DFT results

Within r2SCAN meta-GGA, Co5 Ir13 Mn2 in P3m1 is found to have a conventional cell volume of 268.8 Å³ and a number of atoms in the cell of 20.
Within r2SCAN meta-GGA, ordered RhGa0.25Al0.75 in P4/mmm is found to have a unit-cell volume of 106.2 Å³ and a number of atoms in the cell of 8.
magnesium niobate (MgNb2O6) in Cmmm was studied in DFT (PBEsol), where its unit cell volume (36 atoms) equals 410.7 Å³ and its volume per atom equals 11.41 Å³.
Within r2SCAN meta-GGA, Cd6 S1 Se2 Te3 in P3m1 (remark: doubtful) is found to have a volume of the conventional unit cell (Z = 1) of 376.3 Å³ and a volume per atom of 31.36 Å³.
Within optB88-vdW, ordered Mg0.5Zn0.5O in Cm is found to have a unit cell volume of 194.7 Å³ and a number of atoms in the cell of 16.
Within r2SCAN meta-GGA, Na3 Ni4 O8 Zn1 in P2/m is found to have a volume of the conventional unit cell (Z = 1) of 154.1 Å³.
Within r2SCAN+rVV10, KNaAu2Se2 in P21/m is found to have a volume of the unit cell of 314.2 Å³ and a number of atoms in the cell of 12.
Within DFT (PBEsol), Cd2 Nb1 O6 Y1 in Fm-3m is found to have a unit cell volume (40 atoms) of 557.0 Å³.
Ge1 Mn3 N1 in I4/mcm was studied in r2SCAN meta-GGA, where its cell volume V (20 atoms) equals 250.8 Å³ and its volume per atom equals 12.54 Å³.
Within r2SCAN+rVV10, vanadium diselenide (VSe2) in P-3m1 (remark: not the ground state; doubtful) is found to have a volume of the unit cell (Z = 1) of 61.84 Å³.
Within r2SCAN+rVV10, Ba1 Cu1 F1 Se1 in P4/nmm is found to have a unit-cell volume of 160.4 Å³ and a number of atoms in the cell of 8.
Within MACE-MPA-0 (machine-learned potential), rhombohedral lanthanum gallate in R-3c is found to have a volume of the conventional unit cell (hexagonal axes, 30 atoms) of 363.9 Å³.
Ga4 In1 P5 in I-4m2 was studied in revPBE+D3(BJ), where its volume of the conventional unit cell equals 418.4 Å³ and its number of formula units Z equals 2.
Within r2SCAN meta-GGA, Au1 Ga1 Zr3 in P4_2nm is found to have a unit cell volume of 406.2 Å³ and a number of formula units Z of 4.
Within r2SCAN+rVV10, Pb2O3 in P21/c is found to have a unit cell volume (Z = 4) of 306.8 Å³.
Y2ScIn2N5 in Immm was studied in MACE-MPA-0 (machine-learned potential), where its cell volume (Z = 2) equals 268.9 Å³.
Within HSE06 hybrid DFT, Cd4SeS3 in Pmn21 is found to have a unit-cell volume of 420.8 Å³, a number of atoms in the cell of 16 and a volume per atom of 26.30 Å³.
Within r2SCAN meta-GGA, Rh3 Ti6 Y1 in Pmma is found to have a unit cell volume of 685.2 Å³ and a number of formula units Z of 4.
NbRuAl in Cmcm was studied in AM05, where its volume of the unit cell (12 atoms) equals 186.7 Å³.
Sb4Se3STe2 in Pm was studied in PBE+D3(BJ), where its cell volume V equals 274.0 Å³ and its number of atoms in the cell equals 10.
Cd6 S5 Se1 in R3m was studied in Stillinger-Weber (force field), where its conventional cell volume (hexagonal axes) equals 910.5 Å³ and its number of atoms in the cell equals 36.
Within DFT (PBEsol), Ca3GaN in Pm-3m is found to have a volume of the conventional unit cell (5 atoms) of 111.4 Å³.
Within r2SCAN+U, KTiO2 in I-4 is found to have a volume of the conventional unit cell (16 atoms) of 261.4 Å³.
SnV2Te3Se3 in P3m1 was studied in rev-vdW-DF2, where its volume of the unit cell (Z = 1) equals 223.0 Å³.